Compound	Space group	System	Method	Remark	Result
Nb₂MoNi	P4/mmm	Ta_Nb, sublattice concentration 1/16	PBEsol	-	density of states within about 0.4 eV of the Fermi level 0.889 states/eV per atom
C₁₂H₂₆Br₂CaN₆O₈	P1̄	-	r²SCAN+rVV10	-	nearest neighbours (Ca–O) 2.29 Å; nearest neighbours (H–Br) 2.33 Å
Sc₃AuC	I4/mcm	-	r²SCAN	-	wavelength (dip in reflectance) 460 nm; reflectance (dip in reflectance) 43 %
Al2GeSe	I-42d	at 4 GPa	SCAN	-	theoretical band gap 1.37 eV
Rb2TeO3	P-3	-	r²SCAN shifted to the HSE06 gap	-	refractive index at long wavelengths 1.70; electronic permittivity 2.90; refractive index at 589 nm 1.74; birefringence at long wavelengths 0.087; birefringence at 589 nm 0.098; Abbe number 30
Ba₂Ca₃Sn₄	P2₁/c	-	r²SCAN	-	states at the Fermi level per eV per atom of its element (Ba 5d) 0.66; states at the Fermi level per eV per atom of its element (Ca 3d) 0.57; states at the Fermi level per eV per atom of its element (Sn 5s) 0.006; states at the Fermi level per eV per atom of its element (Sn 5p) 1.17
TiTaCr	Imma	-	r²SCAN	-	volume 15.2 Å³/atom
CsHgI	P3̄m1	-	r²SCAN+rVV10	-	theoretical least direct gap 2.23 eV; theoretical band gap with spin-orbit coupling 2.06 eV
Y2Ag3Au	P4mm	-	r²SCAN	-	formation energy -0.48 eV/atom
CdBeSe2	Cm	-	r²SCAN	-	mean phonon frequency (Cd) 104 cm-1; mean phonon frequency (Be) 423 cm-1; mean phonon frequency (Se) 156 cm-1
NbPtSi	P6₃mc	-	r²SCAN+rVV10	-	formation energy -0.67 eV/atom
Hf₂VAl₃	R3̄m	-	r²SCAN	-	theoretical band gap 0.00 eV
Ca₂HfZrO₆	P2₁/c	-	r²SCAN	-	electron Frohlich coupling 2.82; electron polaron binding 214 meV; hole Frohlich coupling 3.66; hole polaron binding 284 meV; mean longitudinal polar phonon 73 meV
AgBO₂	I4̄2d	-	r²SCAN	-	mean on site force constant (Ag) 94 N/m; mean on site force constant (B) 350 N/m; mean on site force constant (O) 301 N/m
Nb₄NiRh₄	I4/mmm	-	r²SCAN	-	unscreened plasma energy of free electrons 3.35 eV; least unscreened plasma energy over polarisations 3.17 eV; lowest plasmon 10.13 eV; sunlight absorbed by an opaque piece 38 %; daylight through a 10 nm film 11 %; width of hyperbolic range 0.00 eV
SmGa	Cmcm	-	r²SCAN	4f moments left out	log moment slope with log volume -0.39; hydrostatic bulk modulus 64.9 GPa